Calculated properties

Calculations on monoclinic La4SnTe4 in C2/m with PBEsol yield a ΔEf of -1.36 eV/atom. With PET-OMat-S (machine-learned potential), we obtain for monoclinic Sr3Hg2P4 in C2/m (+3% isotropic strain within the (010) plane) an energy difference ΔE with respect to the unstrained lattice of 11.47 meV/atom and an avg. in-plane stress (+ = tension) of 2.348 GPa. Calculations on a tetragonal FeCo2Pd3(101) slab in P4/mmm with r²SCAN yield a surface formation energy of 2.10 J m⁻². Calculations on trigonal MnInGaF6 in P312 with HSE06 yield a computed Eg of 4.32 eV.